Calculated properties

Compound	Symmetry	Theory	Remark	Result
Sr₂CuWS₆	Fm3̄m, #225	PET-OMat-S (machine-learned potential)	-	volume of the conventional unit cell (40 atoms) 871.9 Å³; volume per atom 21.80 Å³
Rb₂Cs₂Se₃S₃	Cm, #8	PBE	-	volume of the conventional unit cell 721.8 Å³; number of atoms in the cell 20
CoNi₃	C2/m, #12	HSE06	doubtful: the cell isn't fully relaxed	volume of the conventional unit cell 90.88 Å³; number of atoms in the cell 8
KBiNiTeO₆	Pc, #7	r2SCANh	-	volume of the conventional unit cell 249.8 Å³; number of atoms in the cell 20; volume per atom 12.49 Å³
YPd₄CuSn₂	R3̄m, #166	r2SCAN	-	volume of the conventional unit cell (hexagonal axes) 422.4 Å³; number of formula units Z 3
BaCdBiBr	R3̄m, #166	HSE06	-	volume of the conventional unit cell (hexagonal axes, 24 atoms) 873.4 Å³
15R-ZnS	-	r2SCAN+D4	-	volume of the conventional unit cell (hexagonal axes, Z = 15) 580.9 Å³
BaMgAg₂V₂O₈	P3̄, #147	HSE12s	-	volume of the conventional unit cell (Z = 1) 189.2 Å³
SrAgTeBr	P4/nmm	r2SCAN	-	volume of the conventional unit cell 229.5 Å³; number of formula units Z 2
hcp Fe	-	PBEsol	doubtful	volume of the conventional unit cell 19.80 Å³; number of atoms in the cell 2; volume per atom 9.900 Å³
Ni₃Ag₃Sn₂	Pm, #6	PET-OMat-S (machine-learned potential)	-	volume of the conventional unit cell (8 atoms) 129.7 Å³
SrIrGe₃	Fmm2, #42	PET-MAD-S 1.6 (machine-learned potential)	-	volume of the conventional unit cell 404.4 Å³; number of formula units Z 4
2H-MoSe₂	P6₃/mmc, #194	SCAN	-	volume of the conventional unit cell 127.6 Å³; number of atoms in the cell 6; volume per atom 21.27 Å³
K₂NaLaF₆	I4/m, #87	r2SCAN	-	volume of the conventional unit cell (Z = 2) 350.1 Å³
LaCu2Ga3	P6/mmm	optB86b-vdW	-	volume of the conventional unit cell 104.0 Å³; number of atoms in the cell 6
MoMnP	P-62m	r2SCAN	-	volume of the conventional unit cell (9 atoms) 114.9 Å³
TiNbN₂	P6₃/mmc, #194	PBEsol	-	volume of the conventional unit cell 79.04 Å³; number of atoms in the cell 8; volume per atom 9.880 Å³
Pb₇S₆Se	C2/m, #12	CHGNet 0.3.0 (machine-learned potential)	-	volume of the conventional unit cell (28 atoms) 773.3 Å³
TlSnBi	P3m1, #156	PBEsol	-	volume of the conventional unit cell 86.33 Å³; number of atoms in the cell 3; volume per atom 28.78 Å³
Ca₂TiSnO₆	P4/mmm, #123	SevenNet-l3i5 (machine-learned potential)	-	volume of the conventional unit cell (Z = 1) 125.9 Å³
Sr2HfTiO6	R32	r2SCAN	-	volume of the conventional unit cell (hexagonal axes) 769.8 Å³; number of formula units Z 6; volume per atom 12.83 Å³
AgHgLi₆	P4/mmm, #123	PBE	-	volume of the conventional unit cell 137.0 Å³; number of formula units Z 1
CaAuAl	P6̄2m, #189	OFR2	-	volume of the conventional unit cell (Z = 3) 187.7 Å³; volume per atom 20.86 Å³
3R-MoTe₂	-	rev-vdW-DF2	-	volume of the conventional unit cell (hexagonal axes) 231.7 Å³; number of atoms in the cell 9
FeGe₂	P4₂/mnm, #136	LDA	-	volume of the conventional unit cell (Z = 2) 95.11 Å³
Sr₂Dy₂CuAuTe₆	P2₁/m, #11	r2SCAN+rVV10	-	volume of the conventional unit cell (Z = 2) 712.3 Å³; volume per atom 29.68 Å³
WMoSSe₃	Pmn2₁, #31	rVV10	-	volume of the conventional unit cell 248.1 Å³; number of formula units Z 2
CdBeGeSe₄	I4̄, #82	r2SCAN+rVV10	-	volume of the conventional unit cell 335.0 Å³; number of formula units Z 2; volume per atom 23.93 Å³
Zn5OTe4	I-4	LDA	-	volume of the conventional unit cell 451.6 Å³; number of formula units Z 2; volume per atom 22.58 Å³
Pb4S2SeTe	I-4m2	PBEsol	-	volume of the conventional unit cell 455.1 Å³; number of formula units Z 2
KInS2	R-3m	PBEsol	-	volume of the conventional unit cell (hexagonal axes) 282.3 Å³; number of atoms in the cell 12
rock-salt ScP	Fm-3m	r2SCAN	-	volume of the conventional unit cell (8 atoms) 150.4 Å³